Computed values

Pb2MnTiO6 (No. 107) by r2SCAN+U => density 8.64 g/cm³, energy above competing phases 63 meV/atom
Mg3Ir2O9 (No. 167) by r2SCAN meta-GGA => density 5.97 g/cm³, energy above competing phases 551 meV/atom, cohesive energy 4.38 eV/atom
TiMnSi2 (Pbam) by r2SCAN meta-GGA => density 5.01 g/cm³, energy above competing phases -16 meV/atom, cohesive energy 4.89 eV/atom, states at Fermi level 0.31 per eV per atom
Cu3(BO3)2 (No. 82) by r2SCAN+U+rVV10 => density 4.48 g/cm³, energy above competing phases 62 meV/atom
Si-Sc-Al-La-O-N glass (cation ratio Si:Sc:Al:La = 57:23:11:9, N/(N+O) = 0.31) by a learned potential => density 3.350 g/cm³, number density 78.329 atoms/nm³, mean coordination of the cations 4.698
melt-quenched amorphous Se79Ga13In8 by r2SCAN+rVV10 (remark: a learned potential made the glass) => density 4.654 g/cm³, Young's modulus 20.026 GPa, mean coordination 2.713, mean bond length 2.480 Å, formation energy -0.250 eV/atom
In8Te12Se3 (No. 15) by r2SCAN+rVV10 => density 5.84 g/cm³, energy above competing phases -15 meV/atom, cohesive energy 3.02 eV/atom
Li2Hg2Te3 (No. 166) by optB86b-vdW => density 6.20 g/cm³, energy above competing phases 107 meV/atom, states at Fermi level 0.14 per eV per atom